{"compound": "rhombohedral YKTe2", "space_group": "R-3m", "system": "calculated at 300 K", "method": "r²SCAN+rVV10", "50% thermal conductivity accumulation frequency [cm^-1]": 58, "90% thermal conductivity accumulation frequency [cm^-1]": 109}
{"compound": "orthorhombic C6HCl6N", "space_group": "Pbcm", "method": "r²SCAN+rVV10", "average electron effective mass [m0]": 4.80}
{"compound": "Cu(IO3)2", "space_group": "P21/m", "method": "r²SCAN+rVV10", "Js [T]": 0.092}
{"compound": "trigonal Au2Se", "space_group": "P-3m1", "method": "r2SCAN", "N(E) within ~0.2 eV of EF [states/eV per atom]": 0.520, "mean Fermi velocity ⟨vF⟩ [10⁵ m/s]": 8.548, "GH [GPa]": 23.44, "VRH Young's modulus [GPa]": 65.54, "elastic stiffness coefficient c11 [GPa]": 134.8, "elastic stiffness coefficient c12 [GPa]": 77.09}
{"compound": "orthorhombic Cu4Ni3Ca2", "space_group": "Fmmm", "method": "r2SCAN", "size of the Cu NMR quadrupolar coupling CQ [MHz]": 20.0, "maximum copper nuclear quadrupole resonance (NQR) frequency [MHz]": 11.0}
{"compound": "tetragonal Co2Fe5", "space_group": "I4/mmm", "method": "r2SCAN", "unscreened free-electron (Drude) plasma energy [eV]": 6.27, "minimum unscreened plasma energy over polarizations [eV]": 6.08, "lowest plasmon frequency [eV]": 7.00, "LSPR quality factor −ε′/ε″ (λ = 633 nm)": 0.07, "αs (opaque sample) [%]": 39, "visible light transmittance of a 10 nm film [%]": 24}
{"compound": "trigonal ZnCuYP2", "space_group": "P3m1", "system": "calculated at 300 K", "method": "r2SCAN", "50% thermal conductivity accumulation frequency [cm^-1]": 65, "90% thermal conductivity accumulation frequency [cm^-1]": 115}
{"compound": "SrZnO2", "space_group": "P4/mmm", "method": "PBEsol", "B0 [GPa]": 109}